Within OFR2, Sc3CuPt [#10] (1 + 1 superlattice) is found to have a density of states within about 0.4 eV of the Fermi level of 0.822 states/eV per atom. Within r2SCAN+rVV10, Ru2Co [#164] is found to have a density of states within about 0.4 eV of the Fermi level of 1.171 states/eV per atom, a spin polarisation near the Fermi level of -15.70 % and a largest spin moment on one atom of 1.982 μB. A neutral As-on-Sb antisite (4-fold site) in Sr2Cu4AsSb3 [P-4m2] (30-atom cell) was studied in DFT-r2SCAN, where its density of states within about 0.4 eV of the Fermi level equals 0.311 states/eV per atom. Within DFT-r2SCAN, FePdCu2 [I-4m2] (spins 120° spiral) is found to have a density of states within about 0.4 eV of the Fermi level of 0.623 states/eV per atom, a largest spin moment on one atom of 3.314 μB and an energy relative to the parallel start of 67.91 meV per Fe atom. Bi substituting for Sn (next to 1 Ge and 3 Sn) in Sn5Ge4Si3 [Cm] (1 in 15) was studied in r2SCAN+rVV10+SOC, where its density of states within about 0.4 eV of the Fermi level equals 0.205 states/eV per atom. Within DFT (LDA), Ba3Au2Zn2P4 [#164] (at 4 GPa) is found to have a density of states within about 0.4 eV of the Fermi level of 0.161 states/eV per atom. Within GFN1-xTB (tight binding), ordered Ge2.5Si2.5C2 [#160] (at 6 GPa) is found to have a density of states within about 0.4 eV of the Fermi level of 0.179 states/eV per atom. Within r2SCAN+D3(BJ), TaPtSe4 [#164] (P-3m1 order with 50% unlike pairs) (remark: doubtful: the cell's symmetry or starting geometry may have kept it from a lower structure) is found to have a density of states within about 0.4 eV of the Fermi level of 0.442 states/eV per atom and an energy relative to the P-3m1 order with 0% unlike pairs of 69.25 meV/atom. Within r2SCAN+SOC, Nb9Ni2Pt16 [#71] (close pair) is found to have a density of states within about 0.4 eV of the Fermi level of 0.574 states/eV per atom. Within DFT-r2SCAN, ordered ZrMoAl0.75Ga0.25 [#38] (+2.4% biaxial strain in the (001) plane, other dimensions held) is found to have a density of states within about 0.4 eV of the Fermi level of 0.533 states/eV per atom and a mean in-plane stress, positive in tension of 7.694 GPa. A neutral palladium-site vacancy in Pd2AuZn6 [#189] (27-atom cell) was studied in BLYP, where its density of states within about 0.4 eV of the Fermi level equals 0.332 states/eV per atom. Within WC, AlAs [#139] is found to have a density of states within about 0.4 eV of the Fermi level of 0.339 states/eV per atom. Within OFR2, SrCa3Pt2Pd [#160] (R3m order with 50% unlike pairs) is found to have a density of states within about 0.4 eV of the Fermi level of 0.324 states/eV per atom. An indium atom occupying a tin lattice site (site 1 of 4) in NiAg11Sn4 [#25] (1 in 8) was studied in DFT-r2SCAN, where its density of states within about 0.4 eV of the Fermi level equals 0.316 states/eV per atom. Sr4Ca6Pd3Ir [#1] was studied in DFT-r2SCAN, where its density of states within about 0.4 eV of the Fermi level equals 0.477 states/eV per atom and its energy of mixing from Sr2Ca3Ir2 and Sr2Ca3Pd2 in the C2/m structure equals -9.948 meV/atom. Within HISS, a calcium atom occupying an iridium lattice site in L10 NbIr (1 in 16) is found to have a density of states within about 0.4 eV of the Fermi level of 0.520 states/eV per atom. A neutral Cu vacancy (site 2 of 3) in Cu3Zn [C2/m] (32-atom cell) was studied in HSEsol, where its density of states within about 0.4 eV of the Fermi level equals 0.204 states/eV per atom. V3Cr2W7 [Immm] (+3.6% biaxial strain in the (100) plane) was studied in DFT-r2SCAN, where its density of states within about 0.4 eV of the Fermi level equals 0.531 states/eV per atom, its energy relative to the unstrained cell equals 45.86 meV/atom and its mean in-plane stress, positive in tension equals 12.92 GPa. Within DFT-HSE06, Nb2VMn3 [P63/mmc] (spins parallel) is found to have a density of states within about 0.4 eV of the Fermi level of 0.620 states/eV per atom and a spin polarisation near the Fermi level of 24.71 %. Ba2Mg6Ga3 [#157] was studied in HSEsol, where its density of states within about 0.4 eV of the Fermi level equals 0.544 states/eV per atom. Within OFR2, a neutral interstitial hydrogen atom in Pd4Ge [#65] (30-atom cell) is found to have a density of states within about 0.4 eV of the Fermi level of 0.461 states/eV per atom. Within MVS, MnFe3N4 [I-42m] is found to have a density of states within about 0.4 eV of the Fermi level of 0.801 states/eV per atom. Zr6NO [#163] was studied in DFT-HSE06, where its density of states within about 0.4 eV of the Fermi level equals 0.436 states/eV per atom. TiNiB4 [#65] was studied in HISS, where its density of states within about 0.4 eV of the Fermi level equals 0.189 states/eV per atom. NbMoSe4 [#164] (-3% uniaxial strain along [11-20]) was studied in HSE06+D3(BJ), where its density of states within about 0.4 eV of the Fermi level equals 0.306 states/eV per atom. Au substituting for Pt in Y4PtIn3 [P4/mmm] (1 in 4) was studied in OFR2, where its density of states within about 0.4 eV of the Fermi level equals 0.606 states/eV per atom. SrPdMnSiGe [#5] was studied in DFT-HSE06, where its density of states within about 0.4 eV of the Fermi level equals 0.343 states/eV per atom, its spin polarisation near the Fermi level equals 15.17 % and its largest spin moment on one atom equals 4.227 μB. Within HISS, a bismuth atom occupying a germanium lattice site in ZrNiGe [#129] (1 in 8) is found to have a density of states within about 0.4 eV of the Fermi level of 0.283 states/eV per atom. Within DFT-HSE06, an iridium atom occupying an indium lattice site (6-fold site) in Ni2In3 [#164] (1 in 18) is found to have a density of states within about 0.4 eV of the Fermi level of 0.333 states/eV per atom. EuNi4Sb2 [#140] was studied in DFT-PBEsol, where its density of states within about 0.4 eV of the Fermi level equals 1.590 states/eV per atom, its spin polarisation near the Fermi level equals 60.36 %, its shear modulus (Hill average) equals 36.58 GPa, its Young's modulus (Hill average) equals 100.4 GPa, its largest spin moment on one atom equals 6.734 μB and its energy relative to the R-3m structure equals -28.16 meV/atom. Within optPBE-vdW, CuNb2S5O [P1] is found to have a density of states within about 0.4 eV of the Fermi level of 0.300 states/eV per atom and an energy of mixing from CuNb2O6 and CuNb2S6 in the P-1 structure of 27.59 meV/atom. Within r2SCAN+D3(BJ)-ATM, a fluorine atom occupying an oxygen lattice site (site 1 of 11) in Magnéli phase Ti6O11 [#2] (1 in 22) is found to have a density of states within about 0.4 eV of the Fermi level of 0.417 states/eV per atom, a spin polarisation near the Fermi level of 63.88 %, a net spin moment of the cell of 5 μB and a largest spin moment on one atom of 0.484 μB.